DFT results

orthorhombic TaNb₂WP₄ [Pmm2] was studied in PET-OMat-S (machine-learned potential), where its wavenumber of the lowest-lying optical phonon at the Brillouin zone centre (negative if imaginary) equals 75.19 1/cm.
wakefieldite (YVO₄) (under +4.5% shear between [001] and [100]) was studied in r2SCAN, where its wavenumber of the lowest-lying optical phonon at the Brillouin zone centre (negative if imaginary) equals 91.59 1/cm.
Within PBEsol, RhPdCuAl [F-43m] (+3% biaxial strain in the (111) plane, other dimensions held) is found to have a wavenumber of the lowest-lying optical phonon at the Brillouin zone centre (negative if imaginary) of 148.6 1/cm.
cubic Sc₃FeO [Pm-3m] ((111) plane strained biaxially by -1.5%, remaining dimensions unchanged) was studied in PET-OMat-S (machine-learned potential), where its wavenumber of the lowest-lying optical phonon at the Brillouin zone centre (negative if imaginary) equals 136.5 1/cm.
TaMoSi3C5 [R3m] was studied in SevenNet-l3i5 (machine-learned potential), where its wavenumber of the lowest-lying optical phonon at the Brillouin zone centre (negative if imaginary) equals 56.07 1/cm.
Within PBEsol, monoclinic Cd₅S₄Se [Cm] (uniaxial [010] strain of +3%) is found to have a wavenumber of the lowest-lying optical phonon at the Brillouin zone centre (negative if imaginary) of 42.08 1/cm.
orthorhombic Mg₃TaN₃ [Cmcm] (-2% biaxial strain parallel to (100)) was studied in MACE-MPA-0 (machine-learned potential), where its wavenumber of the lowest-lying optical phonon at the Brillouin zone centre (negative if imaginary) equals 37.31 1/cm.
monoclinic BClBrI [P2₁/m] was studied in LDA, where its wavenumber of the lowest-lying optical phonon at the Brillouin zone centre (negative if imaginary) equals 26.94 1/cm.